Computed values

* C12H17NOZn [P-1]: r2SCAN+rVV10 electron effective mass along a direction 4° from [1−10] 2.5 m0, electron m* at 19° relative to the c axis 12 m0, electron effective mass along a direction 15° from [11−1] 17 m0
* Cs₂InCrCl₆ [#225], on the lattice of Cs2InCrBr6: LDA largest on-site spin moment 2.699 μB
* MgTe [R-3]: r2SCAN+rVV10 net magnetic moment μ 0.00 μB per atom
* HfInBiSe [#129]: r2SCAN+rVV10 cell volume per atom 27.1 A^3/atom
* K₃Na₂TeO₆ [#12]: r²SCAN saturation magnetic polarisation J_s 0.065 T, spin polarization ratio at the Fermi level -100 %
* SrRu₂Zn₂B(100) [#123], outermost layer RuZn₂, subsurface SrRuB and, on the other side, outermost layer SrRuB, subsurface RuZn₂: r²SCAN average surface energy 1.63 J m⁻², mean tensile surface stress averaged over in-plane directions 1.6 N/m
* K2PtAg3 [R-3m]: the Boltzmann equation for a metal (on r2SCAN's electron-phonon coupling, with PBEsol's spin-orbit correction) conduction-electron mean free path at room temperature calculated with r2SCAN plus any correction for spin-orbit interaction 15.4 nm, r2SCAN electron-phonon resistivity at room temperature, SOC-corrected where applicable 15.49 uOhm cm, line resistivity at 8 nm linewidth and 300 K (square cross-section, r2SCAN with any spin-orbit coupling correction) 32.0 uOhm cm, τ_Drude (300 K, r2SCAN, SOC-corrected where applicable) 19.5 fs, electrical resistivity anisotropy ratio (max/min) 1.76, lowest principal resistivity ρ_min at room temperature (phonon scattering only) 11.02 uOhm cm
* Sc4Ir3Zn [R-3m]: r²SCAN ⟨V_Bader⟩(Sc) 10.0 Å^3, ⟨V_Bader⟩(Ir) 26.0 Å^3, ⟨V_Bader⟩(Zn) 17.6 Å^3
* KZnAs [#187]: r2SCAN+rVV10 and r2SCAN band center of the strongest IR absorption 248 cm⁻¹, band strength A of the most intense IR absorption 423 km/mol, total infrared intensity 535 km/mol, maximum polar LO phonon wavenumber 274 cm⁻¹
* C₁₆H₂₀CuN₄O₆ [#2]: r2SCAN+rVV10 shifted to the HSE06 gap refractive index extrapolated to infinite wavelength 1.72, electronic part of the relative permittivity (ε_el) 2.96, refractive index n (λ = 589 nm) 1.76, long-wavelength birefringence 0.301, birefringence (λ = 589 nm) 0.342, Abbe number 27
* EuHfGe₂O₇ [#5]: HSE06 calculated min. direct gap 1.48 eV
* Nb₂GaC (0001) on top of TaO₂ (110): r2SCAN+rVV10 work of separation 3.05 J m⁻², minimum distance across the interface d_min 1.97 Å, work function difference (Nb₂GaC minus TaO₂) 0.55 eV
* Si5S6 [C2/m]: PBEsol E_f -0.22 eV atom⁻¹
* La₂ReO₅ [#87], p-type conduction: HSE06+SOC peak τ-scaled power factor σS²/τ at room temperature 14 ×10¹⁰ W/(m K² s), peak τ-scaled power factor σS²/τ at 600 K 18 ×10¹⁰ W/(m K² s), peak τ-scaled power factor σS²/τ at 900 K 19 ×10¹⁰ W/(m K² s)
* CuAlBr4 [P-42c], interstitial Cu, in equilibrium with the phases into which the crystal would decompose: r2SCAN+rVV10 with HSE06 band edges formation energy (E_F = E_g/2) 1.76 eV
* In4Bi3 [I-43d]: r²SCAN E_f 0.02 eV atom⁻¹
* K₄Pa₃NpSe₈ [#166]: r2SCAN+rVV10 crystal binding energy relative to isolated atoms 4.79 eV atom⁻¹
* I-42d ZnSnP2(110) on I-42d ZnSiAs2(110): r2SCAN+rVV10 (remark: not checked against measurements) valence band offset E_v(ZnSnP₂) − E_v(ZnSiAs₂) -0.15 eV, conduction band offset E_c(ZnSnP₂) − E_c(ZnSiAs₂) -0.19 eV
* BaLaMg₂In₂ [#164]: r²SCAN mean atoms-in-molecules (AIM) charge on Ba 1.24 e, mean atoms-in-molecules (AIM) charge on La 1.12 e, mean atoms-in-molecules (AIM) charge on Mg 1.16 e, mean atoms-in-molecules (AIM) charge on In -2.34 e
* Ba2Nb5O9 [P4/mmm]: r²SCAN E_f -2.83 eV atom⁻¹
* Sr₂ScSbO₆ [#14], H interstitial: HSE06 (−/+) charge transition level above the VBM 4.35 eV, (−/+) charge transition level below the CBM 1.35 eV
* Ti7VN8 [Fm-3m]: r²SCAN net magnetic moment μ 0.07 μB per atom
* CsRbS [#129]: r2SCAN+rVV10 E_f -1.24 eV atom⁻¹
* VCrAlC [#164]: r²SCAN electronic density of states at the Fermi level N(E_F) 0.66 per eV per atom
* Sc₆Rh₅Si [#65]: r²SCAN electronic density of states at the Fermi level N(E_F) 0.36 per eV per atom
* BaAu₄In₆ [#187], substitutional Ag on the In site (11-fold site), 1 in 18: HSE06 DOS near E_F (about ±0.4 eV) 0.318 states/eV per atom
* Cu₂SnS₃ (010) on top of hexagonal BN (0001): r2SCAN+rVV10 work of separation 0.273 J m⁻², minimum distance across the interface d_min 3.34 Å, interfacial dipole energy 0.194 eV
* Ca₂FeIrO₆ [#12]: r2SCAN+U V_zz(Ca) -2.56 ×10²¹ V/m², (V_xx − V_yy)/V_zz at the Ca site 0.43, abs(C_Q) for Ca 2.53 MHz, frequency of the uppermost Ca NQR line 0.531 MHz, V_zz(Fe) -0.35 ×10²¹ V/m², (V_xx − V_yy)/V_zz at the Fe site 0.96
* Mn₃Fe [#71]: r²SCAN modulus of rigidity 76 GPa, Young's modulus 178 GPa
* Ba₄As₂O (001) on top of Bi₂O₂Te (101): r2SCAN+rVV10 work of separation 1.25 J m⁻², minimum distance across the interface d_min 2.48 Å, interfacial dipole energy -0.647 eV
* LaMo₆Se₄S₄(010) [#1], outermost layer La, subsurface S and, on the other side, outermost layer Se, subsurface Mo: r²SCAN average surface energy 0.72 J m⁻², mean tensile surface stress averaged over in-plane directions -2.3 N/m
* MnFeZn₄ [#123]: HISS cell volume per atom 14.6 A^3/atom